formula  space group  case  functional  remark  result
CePdIn2  Cmcm  -  optPBE-vdW  doubtful: it includes the strain energy of another functional's geometry  formation energy -0.52 eV/atom
TiVC2  R-3m  -  r2SCAN meta-GGA  -  states at the Fermi level 0.40 per eV per atom
MnRu5Ga4  P4/mmm, no. 123  -  r2SCAN meta-GGA  -  largest spin moment within a sphere 3.23 μB
Si–N glass (42.9 at.% Si and 57.1 at.% N)  -  Pd(Si) center, averaged over sites  HSE06 hybrid DFT  this method failed its lab check in oxides; a learned potential made the glass; only 3 of 6 sites gave a value  effective correlation energy U (charge -1) 1.24 eV
Ag5PdAl  P1, no. 1  at 16 gigapascals  MACE-MPA-0 (machine-learned potential)  -  volume 15.2 Å³/atom
Ca3Ni8In  R3m  -  r2SCAN meta-GGA  -  magnetisation 0.082 T; spin polarisation at Fermi level -22 %
AlH7B2P2O13  C2/c, no. 15  -  r2SCAN meta-GGA  -  mean Bader charge (Al) 2.62 e; mean Bader charge (H) 0.64 e; mean Bader charge (B) 2.46 e; mean Bader charge (P) 3.91 e; mean Bader charge (O) -1.53 e
Nb0.222V0.778Si2  P6222  random alloy  r2SCAN meta-GGA  -  formation energy -0.46 eV/atom
Zr6PtIn  Pm-3, no. 200  -  HSE06 hybrid DFT  without LO-TO splitting  highest zone-center phonon frequency 249 cm-1
Rb2KAt3  P-3m1, no. 164  (11-20)-oriented surface, slab thickness = 7.8 Å  HSE06 hybrid DFT  -  surface ionization energy 5.48 eV
Sr3Al2Ge2  Immm, no. 71  -  HSE06 + spin-orbit coupling  -  undoped conductivity over relaxation time (a, 300 K) 200 ×10¹⁸ per Ω m s; undoped conductivity over relaxation time (a, 600 K) 190 ×10¹⁸ per Ω m s; undoped conductivity over relaxation time (a, 900 K) 190 ×10¹⁸ per Ω m s; undoped conductivity over relaxation time (b, 300 K) 170 ×10¹⁸ per Ω m s; undoped conductivity over relaxation time (b, 600 K) 170 ×10¹⁸ per Ω m s; undoped conductivity over relaxation time (b, 900 K) 170 ×10¹⁸ per Ω m s
6H-SiC  P63mc  Co on Si's site, site 2b at 1/3 2/3 0.17  r²SCAN with HSE06 band edges  -  zero phonon line (electron capture at charge +1) 1.57 eV; relaxation energy (electron capture at charge +1) 0.34 eV; mean phonon energy (electron capture at charge +1) 85 meV; lower bound on the Huang Rhys factor (electron capture at charge +1) 4.0; classical barrier to nonradiative capture (electron capture at charge +1) 1.11 eV; emission peak if radiative (electron capture at charge +1) 1.23 eV